Simulation summary

[r2SCAN] full-Heusler Ni2HfSn: superconducting gap Δ = 0.15 meV, relative spread of the superconducting gap = 58 %, λL = 59 nm, superconducting coherence length = 430 nm, electronic specific heat coefficient γ including electron-phonon enhancement = 6.5 mJ/(K² mol of formula units), spin-summed density of states at the Fermi energy = 0.45 per eV per atom [measured: Sommerfeld coefficient = 6.36 mJ/(mol K²) (Heusler)]
[r2SCAN] YRuPd2B (yttrium ruthenium palladium boride) [No. 123]: distance to the convex hull = 95 meV per atom, cohesive energy (E_coh) = 5.60 eV/atom, N(EF) = 0.13 per eV per atom, unrenormalised electronic heat capacity coefficient = 1.60 mJ/(mol K²), mass per unit volume = 9.09 g/cm³
[r2SCAN] intermetallic Ru2PdGa3 [No. 123]: distance to the convex hull = 35 meV per atom, cohesive energy (E_coh) = 4.66 eV/atom, N(EF) = 0.35 per eV per atom, unrenormalised electronic heat capacity coefficient = 4.98 mJ/(mol K²), mass per unit volume = 10.39 g/cm³
[r²SCAN+rVV10] Cs2In3Br8 (cesium indium bromide) [No. 12]: distance to the convex hull = 75 meV per atom, cohesive energy (E_coh) = 2.89 eV/atom, N(EF) = 0.17 per eV per atom, unrenormalised electronic heat capacity coefficient = 5.3 mJ/(mol K²), mass per unit volume = 4.51 g/cm³
[PBEsol+DMFT] Ba3Ti2S6 (barium titanium sulfide) [No. 139]: coefficient of the T-linear term in the electronic heat capacity = 28.51 mJ/(mol K²)
[r2SCAN] intermetallic Y4MgRh5 [No. 123]: distance to the convex hull = 15 meV per atom, cohesive energy (E_coh) = 5.34 eV/atom, N(EF) = 0.32 per eV per atom, unrenormalised electronic heat capacity coefficient = 7.5 mJ/(mol K²), mass per unit volume = 7.85 g/cm³
[PBEsol+DMFT] NbMn4P2 (niobium manganese phosphide) [No. 136], (001) surface, d_slab = 3.6 Å: coefficient of the T-linear term in the electronic heat capacity = 53.046 mJ/(mol K²)
[r2SCAN] Y5Se (yttrium selenide) [No. 8]: distance to the convex hull = 121 meV per atom, cohesive energy (E_coh) = 4.41 eV/atom, N(EF) = 0.64 per eV per atom, unrenormalised electronic heat capacity coefficient = 9.06 mJ/(mol K²), mass per unit volume = 4.73 g/cm³